Calculated properties

With HSE06 hybrid DFT, we obtain for a Co_{Si} center in Hf₁₆.₆₇Si₁₆.₆₇O₆₆.₆₇ glass (mean across sites) (remark: this method missed its lab check; a learned potential made the glass; only 1 of 6 sites gave a value) a vertical trap level above the valence band edge for q = 0 → +1 of -0.41 eV and a vertical charge transition level below the CBM, charge 0 to +1 of 6.33 eV.

Calculations on a Vac_{O} center in Zr₁₆.₆₇Si₁₆.₆₇O₆₆.₆₇ glass (mean across sites) with HSE06 hybrid DFT (remark: this method missed its lab check; a learned potential made the glass) yield a vertical trap level above the valence band edge for q = +1 → +2 of 2.14 eV, a vertical charge transition level below the CBM, charge +1 to +2 of 3.39 eV, a vertical trap level above the valence band edge for q = 0 → +1 of 1.30 eV, a vertical charge transition level below the CBM, charge 0 to +1 of 4.31 eV, a vertical trap level above the valence band edge for q = -1 → 0 of 4.02 eV and a vertical charge transition level below the CBM, charge -1 to 0 of 1.59 eV.

Calculations on F on N's site in amorphous Hf2Si2O5N2 (mean over sites) with HSE06 hybrid DFT (remark: this method missed its lab check in oxides; a learned potential made the glass; only 1 of 6 sites gave a value) yield a vertical trap level above the valence band edge for q = +2 → +1 of 4.06 eV and a vertical charge transition level below the CBM, charge +2 to +1 of 0.58 eV.

With HSE06 hybrid DFT, we obtain for a Clᵢ center in Ga₄₀O₆₀ glass (mean across sites) (remark: this method missed its lab check; a learned potential made the glass; only 1 of 6 sites gave a value) a vertical trap level above the valence band edge for q = 0 → +1 of -0.35 eV, a vertical charge transition level below the CBM, charge 0 to +1 of 4.22 eV, a vertical trap level above the valence band edge for q = -1 → 0 of 0.14 eV and a vertical charge transition level below the CBM, charge -1 to 0 of 3.73 eV.

Calculations on interstitial Cu in amorphous In2O3 (mean over sites) with HSE06 hybrid DFT (remark: this method missed its lab check; a learned potential made the glass; often inside a band) yield a vertical trap level above the valence band edge for q = +2 → +3 of -0.53 eV and a vertical charge transition level below the CBM, charge +2 to +3 of 2.64 eV.

Calculations on a Coᵢ center in Al₅₀N₅₀ glass (mean across sites) with HSE06 hybrid DFT (remark: this method missed its lab check in oxides; a learned potential made the glass; only 1 of 6 sites gave a value) yield a vertical trap level above the valence band edge for q = +2 → +3 of -1.23 eV, a vertical charge transition level below the CBM, charge +2 to +3 of 4.84 eV, a vertical trap level above the valence band edge for q = +1 → 0 of 3.55 eV and a vertical charge transition level below the CBM, charge +1 to 0 of 0.18 eV.

Calculations on a Cᵢ center in Ta₂₈.₅₇O₇₁.₄₃ glass (mean across sites) with HSE06 hybrid DFT (remark: this method missed its lab check; a learned potential made the glass) yield a vertical trap level above the valence band edge for q = -3 → -2 of 2.39 eV, a vertical charge transition level below the CBM, charge -3 to -2 of 2.50 eV, a vertical trap level above the valence band edge for q = -3 → -4 of 4.31 eV, a vertical charge transition level below the CBM, charge -3 to -4 of 0.60 eV, a vertical trap level above the valence band edge for q = -4 → -3 of 2.33 eV and a vertical charge transition level below the CBM, charge -4 to -3 of 2.55 eV.

With HSE06 hybrid DFT, we obtain for a Hᵢ center in Zr₃₃.₃₃O₆₆.₆₇ glass (mean across sites) (remark: this method missed its lab check; a learned potential made the glass; only 1 of 12 sites gave a value) a vertical trap level above the valence band edge for q = 0 → +1 of 3.49 eV and a vertical charge transition level below the CBM, charge 0 to +1 of 1.77 eV.